DFT results

With r2SCAN, we obtain for KAl(CN2)2 (space group I4/mcm, No. 140) a unit-cell volume of 527.0 Å³ and a number of atoms in the cell of 32.
Calculations on TlZnF3 (space group Pm-3m, No. 221) with HSE06 yield a unit-cell volume of 72.00 Å³ and a number of formula units Z of 1.
Calculations on Li5AlS4 (space group P2_1/m, No. 11) with PBE yield a unit cell volume of 336.8 Å³ and a number of atoms in the cell of 20.
With r2SCAN, we obtain for Zn3HgSe2Te2 (space group Amm2, No. 38) a unit cell volume of 435.4 Å³, a number of formula units Z of 2 and a volume per atom of 27.21 Å³.